tetragonal Sr2FeO3Br (space group #129), Sr 3d XPS peak, reference: strontium, in space group 225 by r²SCAN → BE relative to the VBM 132.12 eV, core-level ΔEb -2.08 eV, initial-state component of the XPS chemical shift -3.57 eV, final-state relaxation component of ΔBE 1.49 eV
Zr5Zn (space group P-62m), +2.25% shear strain between [1-100] and [11-20] by r²SCAN+rVV10 → D(E) averaged from about 0.2 eV below to about 0.2 eV above EF 0.849 states/eV per atom